Task: estimate the rev-vdW-DF2 result for In3Al3AsSb5 in P3m1.
Answer: conventional cell volume 386.1 Å³, number of atoms in the cell 12 and volume per atom 32.18 Å³

Task: estimate the PET-OMATPES (a learned potential that was trained on r2SCAN), at its own relaxed structure and not DFT's result for ZrIrSn in P-62c.
Answer: volume of the unit cell 346.7 Å³ and number of atoms in the cell 18